When AsDy$_5$S$_5$ in C2/m is calculated with r2SCAN (remark: 4f moments left out), the magnetic moment per formula unit is 0.00 μB. When ZnAl2SiN4 in Cmc21 is calculated with r2SCAN, the total spin moment is 0.00 μB per formula unit. When CrO$_6$Sr$_2$V in P6$_3$mc is calculated with r2SCAN+U, the total magnetic moment is 0.00 μB/formula unit. We ran HSE06 on CrPdPt$_2$ in P4/mmm (remark: other calculations of this phase find no net moment) and found that its net moment is 2.71 μB/formula unit. When CdGe$_2$O$_6$Zn in P$\bar{3}$ is calculated with HSE06, the total spin moment per formula unit is 0.00 μB. When MnSi2 in Fddd is calculated with r2SCAN, the total spin moment is 0.00 μB per formula unit. We ran r2SCAN on BrF$_5$Y$_2$ in P$\bar{3}$ and found that its net moment is 0.00 μB per formula unit. When La2Au2Al in Immm is calculated with r2SCAN, the total spin moment is 0.00 μB/formula unit. When LiTiSi2O6 in C2/c is calculated with r2SCAN, the total magnetic moment is 1.0 μB per formula unit. When LaO$_3$Ti in P$\bar{3}$m1 is calculated with PBEsol+U (remark: another spin order may be lower), the magnetic moment is 1.0 μB per formula unit. We ran r2SCAN on CdPd$_4$Si$_3$ in Pmn2$_1$ and found that its magnetic moment is 0.00 μB per formula unit. We ran HSE06 on CuIn2SnO6 in P-6m2 (remark: another spin order may be lower) and found that its total spin moment is 1.07 μB/formula unit. When ZnCl2 in P42/nmc is calculated with r2SCAN+D4, the net magnetic moment is 0.00 μB per formula unit. When MoRh$_2$Tc in I4/mmm is calculated with r2SCAN, the total spin moment is 0.00 μB/formula unit. We ran r2SCANh on Zn16Al15Si2As15S16 in R3m and found that its total spin moment is 0.00 μB per formula unit. We ran r2SCAN on C$_4$CoLiSc$_2$ in Immm (remark: the magnetic order is undecided) and found that its total spin moment is 0.00 μB per formula unit. We ran r2SCAN on CoHfV$_2$ in R3m and found that its total magnetic moment is 0.00 μB per formula unit. When IrNi$_5$Pt$_4$ in P4/mmm is calculated with PBEsol (remark: another spin order may be lower), the net magnetic moment is 2.50 μB per formula unit. When BaIr$_2$O$_{12}$Ru$_2$Sr in C2 is calculated with PBEsol (remark: another spin order may be lower), the total magnetic moment is 2.00 μB/formula unit. When CoCrO$_3$ in R32 is calculated with PBE, the magnetic moment per formula unit is 0.00 μB. When Co$_5$Fe$_4$ in I4/mmm is calculated with r2SCAN, the total spin moment is 20.69 μB per formula unit. When Ag$_2$CsCuNa$_2$Sb$_2$ in C2/m is calculated with r2SCAN+rVV10, the net magnetic moment per formula unit is 0.00 μB. When FePd in R-3m is calculated with LDA, the net magnetic moment is 3.06 μB/formula unit. When BaO$_3$Pb$_2$ in P$\bar{3}$ is calculated with vdW-DF-cx, the net moment is 0.00 μB per formula unit.